DFT-r2SCAN predicts that Li4(BH4)(NH2)3 [I213] has an elastic stiffness C11 of 36.2 GPa, an elastic stiffness C12 of 17.6 GPa and an elastic stiffness C44 of 14.9 GPa.
SevenNet-l3i5 (machine-learned potential) gives BaOsF₆ [R3̄m] (remark: without LO-TO splitting) a top zone-centre optical mode of 601 cm^-1.
DFT-r2SCAN gives MgSc₂Pd₃ [P4/mmm] (+2.4% axial strain in the [110] direction) a lowest zone-center optical phonon frequency (negative if imaginary) of 76.30 cm^-1.
r2SCAN+U+rVV10 predicts that KVCl5 [Imm2] has a minimum vanadium–chlorine bond distance d_min of 2.18 angstrom and a minimum potassium–chlorine bond distance d_min of 3.12 angstrom.
DFT-HSE06 gives a N–Hf defect pair (N_O–Hf_Ga) in β-gallia an E_b (positive = bound) for (Hf_Ga–N_O)⁺³ formed from Hf_Ga⁺¹ + N_O⁺² of -0.93 eV, an E_b (positive = bound) for (Hf_Ga–N_O)⁺² formed from Hf_Ga⁺¹ + N_O⁺¹ of -0.63 eV, an E_b (positive = bound) for (Hf_Ga–N_O)⁺¹ formed from Hf_Ga⁺¹ + N_O⁰ of -0.36 eV and an E_b (positive = bound) for (Hf_Ga–N_O)⁰ formed from Hf_Ga⁺¹ + N_O⁻¹ of 0.42 eV.
DFT-r2SCAN gives BaCu₄SbAs₂ [P4/mmm] a real part of the dielectric function at 633 nm of -1.7 and an imaginary part of the dielectric constant at a wavelength of 633 nm of 7.1.
EAM (force field) predicts that FePtPdNi [I4̄m2] has a polycrystalline shear modulus in the Voigt-Reuss-Hill approximation of 50.11 GPa, a Hill-averaged Young's modulus of 138.5 GPa, a C11 of 258.8 GPa, a C12 of 164.6 GPa, a C13 of 185.0 GPa and a C33 of 196.6 GPa.
r2SCAN+rVV10 gives CdI2-type hafnium ditelluride an E_form of -0.98 eV atom⁻¹.
r2SCAN + spin-orbit coupling predicts that RhSnTe [P21/c] (remark: The undoped crystal's own electrons and holes change the coefficient by 10 μV/K or more up to 10¹⁸ per cm³ at 300 K, up to 10¹⁹ at 600 K and up to 10²⁰ at 900 K, and the second set's often at heavier doping and lower temperature too. Those values hang on the gap, and on giving electrons and holes the same relaxation time. r2SCAN usually makes a gap too narrow. HSE06 gives these bands a gap of 0.49 eV) has a thermopower S at 300 K (undoped, direction of third-highest electrical conductivity) of -124 uV/K, a thermopower S at 600 K (undoped, direction of third-highest electrical conductivity) of -44 uV/K and a thermopower S at 900 K (undoped, direction of third-highest electrical conductivity) of -31 uV/K.
r2SCAN + spin-orbit coupling predicts that CB electrons in strontium diselenite [P1̄] has a S (600 K, doping 1e+18 cm⁻³) of -723 uV/K, a S (600 K, doping 1e+19 cm⁻³) of -525 uV/K, a S (600 K, doping 1e+20 cm⁻³) of -327 uV/K and a S (600 K, doping 1e+21 cm⁻³) of -132 uV/K.
r2SCAN + spin-orbit coupling gives TlI-type tin(II) sulfide (remark: The undoped crystal's own electrons and holes change the coefficient by 10 μV/K or more up to 10¹⁸ per cm³ at 600 K and up to 10¹⁹ at 900 K, and the second set's often at heavier doping and lower temperature too. Those values hang on the gap, and on giving electrons and holes the same relaxation time. r2SCAN usually makes a gap too narrow. HSE06 gives these bands a gap of 0.55 eV) a relaxation-time-normalized electrical conductivity of the undoped crystal parallel to the c axis at 300 K of 0.0058 ×10¹⁸ per Ω m s, a relaxation-time-normalized electrical conductivity of the undoped crystal parallel to the c axis at 600 K of 0.31 ×10¹⁸ per Ω m s and a relaxation-time-normalized electrical conductivity of the undoped crystal parallel to the c axis at 900 K of 1.5 ×10¹⁸ per Ω m s.
r2SCAN+rVV10 gives Ac₂NpN₂Te₂ [C2/m] a b-axis hole mass m_h,b of 0.26 mₑ and an effective mass of holes at 11° to the a-axis of 34 mₑ.
r2SCAN+U+rVV10 predicts that Rb2Cu2MnCl6 [C2/m] has a mean-field ordering temperature of 12 K, a Curie-Weiss temperature θ_CW of -21 K, a total magnon bandwidth W_mag of 1.7 meV and a largest spin-wave velocity of 1.3 km/s.
r2SCAN+rVV10 predicts that RaNpS₃ [Pnma] has a V_zz at the Ra nucleus of -9.09 ×10²¹ V/m² and an EFG asymmetry parameter η at the Ra site of 0.69.
rVV10 gives In₃GaSe₂S₂ [Cm] (at 3 gigapascals) a lowest zone-center optical phonon frequency (negative if imaginary) of 44.79 cm^-1.
DFT-r2SCAN predicts that Ac₃Nb₂N₅S₂ [I4/mmm] has a m_e* of 0.17 mₑ.